Calculated properties

We ran r2SCAN+rVV10 on non-crystalline La0.5Bi0.39Hf0.11O1.55 (remark: a learned potential made the glass) and found that its mean Born charge (Bi) is 3.66 e, its mean Born charge (Hf) is 4.82 e, its mean Born charge (La) is 4.20 e and its mean Born charge (O) is -2.61 e.